{"formula": "C3H5N5O3Zn", "sg": "Cc, #9", "xc": "DFT-HSE06", "calculated least direct gap [eV]": 6.29, "calculated band gap with spin-orbit coupling [eV]": 6.24}
{"formula": "InPTeZn", "sg": "R3m, #160", "xc": "r2SCAN+rVV10", "calculated least direct gap [eV]": 0.93}
{"formula": "Cl8Ga2NaTl", "sg": "R-3, #148", "xc": "DFT-HSE06", "calculated least direct gap [eV]": 6.26, "calculated band gap with spin-orbit coupling [eV]": 5.92, "calculated least direct gap with spin-orbit coupling [eV]": 5.98}
{"formula": "CsAlTe3", "sg": "P21/c", "xc": "DFT-HSE06", "calculated least direct gap [eV]": 2.23, "calculated band gap with spin-orbit coupling [eV]": 1.99, "calculated least direct gap with spin-orbit coupling [eV]": 2.15}
{"formula": "C2HCl5", "sg": "P2_1/c, #14", "xc": "DFT-HSE06", "calculated least direct gap [eV]": 6.18, "calculated band gap with spin-orbit coupling [eV]": 6.17}
{"formula": "O7SeTeZn2", "sg": "P2_1, #4", "xc": "DFT-HSE06", "calculated least direct gap [eV]": 5.40, "calculated band gap with spin-orbit coupling [eV]": 5.26, "calculated least direct gap with spin-orbit coupling [eV]": 5.38}
{"formula": "Br2Ca2S", "sg": "R-3m, #166", "xc": "DFT-HSE06", "calculated least direct gap [eV]": 5.37, "calculated band gap with spin-orbit coupling [eV]": 4.53}
{"formula": "GaSiTe3", "sg": "P-31m", "xc": "DFT-HSE06", "calculated least direct gap [eV]": 0.85, "calculated band gap with spin-orbit coupling [eV]": 0.41, "calculated least direct gap with spin-orbit coupling [eV]": 0.62}